{"compound": "NaAg₂PoF", "space_group": "P4/mmm, No. 123", "method": "PBEsol", "unit cell volume (5 atoms) [Å³]": 99.31}
{"compound": "TaVP", "space_group": "Pnma, No. 62", "method": "r2SCAN", "unit cell volume [Å³]": 165.5, "number of atoms in the cell": 12, "volume per atom [Å³]": 13.79}
{"compound": "ZrAuSn", "space_group": "Pnma, No. 62", "method": "PBEsol", "unit cell volume [Å³]": 241.9, "number of atoms in the cell": 12}
{"compound": "Ru₅Rh", "space_group": "P3̄m1, No. 164", "method": "AM05", "unit cell volume [Å³]": 160.7, "number of atoms in the cell": 12}
{"compound": "Al₂HfO₅", "space_group": "Cmcm, No. 63", "method": "r2SCAN", "unit cell volume [Å³]": 351.0, "number of formula units Z": 4}
{"compound": "UZrN₂", "space_group": "I4₁/amd, No. 141", "method": "r2SCAN", "unit cell volume (Z = 4) [Å³]": 214.1}
{"compound": "Lu₄Sn₃GeO₁₄", "space_group": "R3̄m, No. 166", "method": "PBEsol", "unit cell volume (hexagonal axes) [Å³]": 793.0, "number of formula units Z": 3, "volume per atom [Å³]": 12.01}
{"compound": "BaTiN₂", "space_group": "P4/nmm, No. 129", "method": "r2SCAN", "unit cell volume (Z = 2) [Å³]": 127.8}
{"compound": "Pt5Au", "space_group": "Cmmm", "method": "SevenNet-l3i5 (machine-learned potential)", "unit cell volume [Å³]": 193.0, "number of formula units Z": 2}
{"compound": "VW2N3", "space_group": "Cm", "method": "PET-MAD-S 1.6 (machine-learned potential)", "unit cell volume (Z = 2) [Å³]": 116.0}
{"compound": "LaRhP", "space_group": "P6₃/mmc, No. 194", "method": "SCAN", "unit cell volume (Z = 2) [Å³]": 122.7}
{"compound": "Bi₂CoTe₅", "space_group": "P3̄m1, No. 164", "method": "r2SCAN+rVV10", "unit cell volume (Z = 1) [Å³]": 237.6}
{"compound": "Ti₄PbSiN₂", "space_group": "P6̄m2, No. 187", "method": "PBEsol", "unit cell volume [Å³]": 107.4, "number of atoms in the cell": 8, "volume per atom [Å³]": 13.43}
{"compound": "CsAuS₂", "space_group": "P4/mbm, No. 127", "method": "BEEF-vdW", "unit cell volume [Å³]": 250.5, "number of formula units Z": 2}
{"compound": "CuAu-type NbIr", "method": "SCAN", "unit cell volume (Z = 1) [Å³]": 31.20, "volume per atom [Å³]": 15.60}
{"compound": "SrSnS₃", "space_group": "Pnma, No. 62", "method": "r2SCAN", "unit cell volume [Å³]": 459.6, "number of atoms in the cell": 20, "volume per atom [Å³]": 22.98}